DFT results

r2SCAN predicts that NbFeCoGa [F4̄3m] has a distance between the nearest iron and gallium atoms of 2.58 Å, a distance between the nearest niobium and cobalt atoms of 2.58 Å and a distance between the nearest niobium and iron atoms of 2.58 Å.
r2SCAN predicts that KGaP₂O₇ [P2₁/c] has a distance between the nearest phosphorus and oxygen atoms of 1.49 Å, a distance between the nearest gallium and oxygen atoms of 1.92 Å and a distance between the nearest potassium and oxygen atoms of 2.73 Å.
r2SCAN predicts that LaPd₂Ge₃ [I4/mmm] has a shortest Ge–Ge bond length of 2.46 Å, a distance between the nearest palladium and germanium atoms of 2.50 Å and a distance between the nearest lanthanum and germanium atoms of 3.28 Å.
r2SCAN gives Sc₄V₂Ge₃C₃ [C2/c] a distance between the nearest vanadium and carbon atoms of 2.01 Å, a distance between the nearest scandium and carbon atoms of 2.27 Å and a shortest Ge–Ge bond length of 2.60 Å.
r2SCAN predicts that Ba6Y2Ti4O17 [P63/mmc] has a distance between the nearest titanium and oxygen atoms of 1.76 Å, a distance between the nearest yttrium and oxygen atoms of 2.21 Å and a distance between the nearest barium and oxygen atoms of 2.52 Å.
r2SCAN gives Ti₆Sn₂Sb [P6̄2m] a distance between the nearest titanium and antimony atoms of 2.66 Å and a distance between the nearest titanium and tin atoms of 2.73 Å.
r2SCAN+rVV10 predicts that NaLi₂NpBr₈ [P1̄] has a distance between the nearest lithium and bromine atoms of 2.44 Å, a distance between the nearest neptunium and bromine atoms of 2.65 Å and a distance between the nearest sodium and bromine atoms of 2.83 Å.
r2SCAN gives Hf₄Ti₃Nb [Pmm2] a shortest Ti–Ti bond length of 2.73 Å, a distance between the nearest titanium and niobium atoms of 2.78 Å, a distance between the nearest hafnium and titanium atoms of 2.91 Å and a distance between the nearest hafnium and niobium atoms of 2.92 Å.